DFT results

Task: estimate the strained cells' levels (r2SCAN, without spin-orbit coupling) result for ordered Ga0.5Al0.5As0.5P0.5 (R3m, rhombohedral).
Answer: holes' deformation potential 3.3 eV

Task: estimate the strained cells' levels (r2SCAN, without spin-orbit coupling) result for Au4 O4 Si1 (P4_2/n, tetragonal).
Answer: holes' deformation potential 2.8 eV

Q: What does strained cells' levels (r2SCAN, without spin-orbit coupling) give for Ca3SnSe4 (R-3m) (temperature: 600, bands: hse06, carriers: holes, doping: 19)?
A: The holes' deformation potential is 1.4 eV.

Task: estimate the strained cells' levels (r2SCAN, without spin-orbit coupling) result for S4 Sc2 Sr1 (Pnma, orthorhombic).
Answer: holes' deformation potential 1.7 eV

Task: estimate the strained cells' levels (r2SCAN, without spin-orbit coupling) result for CuTcO4 (Cmcm) (temperature: 600, bands: hse06, carriers: holes, doping: 19).
Answer: holes' deformation potential 0.9 eV